{"formula": "orthorhombic arsenic monoselenide", "sg": "P2₁2₁2₁, no. 19", "xc": "r²SCAN+rVV10", "energy above hull (E_hull) [meV/atom]": 115, "E_coh per atom [eV atom⁻¹]": 2.88, "crystallographic density Dx [g/cm³]": 4.62, "measured": "AsSe (monoclinic, P21/c): density 4.811 g/cm³"}
{"formula": "triclinic C₁₀H₁₈CaO₅", "sg": "P1̄, no. 2", "xc": "r²SCAN+rVV10", "energy above hull (E_hull) [meV/atom]": 56, "E_coh per atom [eV atom⁻¹]": 4.62, "crystallographic density Dx [g/cm³]": 1.49}
{"formula": "AuNpO5", "sg": "C2/m", "xc": "DFT (r2SCAN)", "energy above hull (E_hull) [meV/atom]": 151, "E_coh per atom [eV atom⁻¹]": 4.74, "crystallographic density Dx [g/cm³]": 7.74, "ΔEf with SOC [eV atom⁻¹]": -1.676}
{"formula": "monoclinic C₁₂N₂F₁₀", "sg": "C2/c, no. 15", "xc": "r²SCAN+rVV10", "energy above hull (E_hull) [meV/atom]": 383, "E_coh per atom [eV atom⁻¹]": 5.31, "crystallographic density Dx [g/cm³]": 2.26}
{"formula": "trigonal Sr₃Sc₂TeO₉", "sg": "P3̄m1, no. 164", "xc": "DFT (r2SCAN)", "energy above hull (E_hull) [meV/atom]": 0.0, "E_coh per atom [eV atom⁻¹]": 5.75, "crystallographic density Dx [g/cm³]": 5.24, "ΔEf with SOC [eV atom⁻¹]": -2.990}
{"formula": "monoclinic Ca₂GeSe₄", "sg": "P2₁, no. 4", "xc": "r²SCAN+rVV10", "energy above hull (E_hull) [meV/atom]": 58, "E_coh per atom [eV atom⁻¹]": 4.16, "crystallographic density Dx [g/cm³]": 4.31}
{"formula": "tetragonal PZT 75/25", "sg": "I4mm, no. 107", "xc": "DFT (r2SCAN)", "energy above hull (E_hull) [meV/atom]": 40, "E_coh per atom [eV atom⁻¹]": 6.01, "crystallographic density Dx [g/cm³]": 7.85, "ΔEf with SOC [eV atom⁻¹]": -2.590}
{"formula": "monoclinic lead orthosilicate", "sg": "C2/c, no. 15", "xc": "DFT (r2SCAN)", "energy above hull (E_hull) [meV/atom]": 0.0, "E_coh per atom [eV atom⁻¹]": 5.15, "crystallographic density Dx [g/cm³]": 7.46, "ΔEf with SOC [eV atom⁻¹]": -1.975, "measured": "Pb2SiO4 (P2/m): density 7.6 g/cm³; Pb2SiO4 (phase not stated): formation enthalpy -1363.1 kJ/mol, or -2.0182 eV/atom (298 K)"}
{"formula": "trigonal InGeIrO₆", "sg": "P3̄1c, no. 163", "xc": "DFT (r2SCAN)", "energy above hull (E_hull) [meV/atom]": 37, "E_coh per atom [eV atom⁻¹]": 4.79, "crystallographic density Dx [g/cm³]": 7.88, "ΔEf with SOC [eV atom⁻¹]": -1.420}
{"formula": "C11H15N3O6", "sg": "P-1", "xc": "r²SCAN+rVV10", "energy above hull (E_hull) [meV/atom]": 281, "E_coh per atom [eV atom⁻¹]": 4.67, "crystallographic density Dx [g/cm³]": 1.56}
{"formula": "orthorhombic BaSrMnS₃ (barium strontium manganese sulfide)", "sg": "Pnma, no. 62", "xc": "r²SCAN+rVV10", "energy above hull (E_hull) [meV/atom]": 29, "E_coh per atom [eV atom⁻¹]": 4.83, "crystallographic density Dx [g/cm³]": 4.12}
{"formula": "trigonal NaPbNpBr₆ (sodium lead neptunium bromide)", "sg": "P3̄1c, no. 163", "xc": "r²SCAN+rVV10", "energy above hull (E_hull) [meV/atom]": 55, "E_coh per atom [eV atom⁻¹]": 3.57, "crystallographic density Dx [g/cm³]": 5.11, "ΔEf with SOC [eV atom⁻¹]": -1.506}
{"formula": "monoclinic Ba₆BiSb₂At₃", "sg": "C2/m, no. 12", "xc": "r²SCAN+rVV10", "energy above hull (E_hull) [meV/atom]": 0.0, "crystallographic density Dx [g/cm³]": 5.63, "ΔEf with SOC [eV atom⁻¹]": -1.490}
{"formula": "monoclinic Tl₂PmYSe₄ (thallium promethium yttrium selenide)", "sg": "P2/m, no. 10", "xc": "r²SCAN+rVV10", "remark": "4f levels left out", "energy above hull (E_hull) [meV/atom]": 3, "crystallographic density Dx [g/cm³]": 6.80, "ΔEf with SOC [eV atom⁻¹]": -1.565}
{"formula": "LaSF", "sg": "P63/mmc", "xc": "DFT (r2SCAN)", "energy above hull (E_hull) [meV/atom]": 107, "E_coh per atom [eV atom⁻¹]": 5.94, "crystallographic density Dx [g/cm³]": 4.47, "measured": "LaSF (tetragonal PbFCl type, P4/nmm): density 5.54 g/cm³ (X-ray density)"}
{"formula": "monoclinic LaBi₃Se₆ (lanthanum bismuth selenide)", "sg": "P2₁/m, no. 11", "xc": "r²SCAN+rVV10", "energy above hull (E_hull) [meV/atom]": 3, "E_coh per atom [eV atom⁻¹]": 3.72, "crystallographic density Dx [g/cm³]": 7.04, "ΔEf with SOC [eV atom⁻¹]": -0.835}